First-principles data

r²SCAN+rVV10 with HSE06 band edges gives a Fm-3m Co<sub>2</sub>MnSi(111)/F-43m BAs(111)B stack (remark: this method failed a lab check: a barrier's change between two metals on one substrate) an electron barrier of 1.36 eV and a hole barrier of 0.393 eV.
DFT (r2SCAN) predicts that tetragonal strontium cobalt rhodium arsenide SrCoRhAs<sub>2</sub> (I-4m2, No. 119) has a quadrupole coupling size (Co) of 10.0 MHz, a highest NQR line (Co) of 2.15 MHz, a field gradient Vzz (Rh) of 1.49 ×10²¹ V/m², a field gradient's asymmetry (Rh) of 0.08, a field gradient Vzz (As) of 2.76 ×10²¹ V/m² and a field gradient's asymmetry (As) of 0.12.
hybrid DFT (HSE06) gives tetragonal Cs<sub>2</sub>AsF<sub>5</sub> (I4mm, No. 107) a lattice constant a of 6.717 Å, a lattice constant c of 8.406 Å, a density of 3.816 g/cm³ and a mean distance to the nearest neighbour of 2.208 Å.
r²SCAN+D3(BJ) predicts that monoclinic Hf<sub>2</sub>S<sub>3</sub>Se (Pm, No. 6) (biaxial ε<sub>∥</sub> = -1.5%, (100) plane) has a lowest optical phonon at the zone centre (negative if imaginary) of 60.99 cm⁻¹.
DFT (r2SCAN) gives cubic HfNiIrSn intermetallic (F-43m, No. 216) a colour CIELAB (L*) of 71, a colour CIELAB (a*) of 3, a colour CIELAB (b*) of -2 and a colour CIELAB (C*) of 4.
DFT (r2SCAN) gives monoclinic Sr<sub>2</sub>Au<sub>2</sub>Zn<sub>3</sub> intermetallic (C2/m, No. 12) a bulk modulus of 55 GPa.
DFT (PBEsol) gives cubic NaMgLaAg intermetallic (F-43m, No. 216) a lowest optical phonon at the zone centre (negative if imaginary) of 70.70 cm⁻¹.
rev-vdW-DF2 gives WRu3SiGe (I4/mmm) a density of states within about 0.4 eV of the Fermi level of 0.473 states/eV per atom.